{"compound": "MnAgZn2", "space_group": "Fm-3m", "method": "r²SCAN", "Re(ε) at 633 nm": -8.6, "imaginary part of the dielectric function at 633 nm": 6.7}
{"compound": "Pd2Cu3", "space_group": "P4/mmm", "method": "r²SCAN", "Re(ε) at 633 nm": -9.9, "imaginary part of the dielectric function at 633 nm": 18}
{"compound": "Au6GaGe", "space_group": "P-1", "method": "r²SCAN", "Re(ε) at 633 nm": -13, "imaginary part of the dielectric function at 633 nm": 23}
{"compound": "Pt2Ag3Au4", "space_group": "C2/m", "method": "r²SCAN", "Re(ε) at 633 nm": -9.0, "imaginary part of the dielectric function at 633 nm": 15}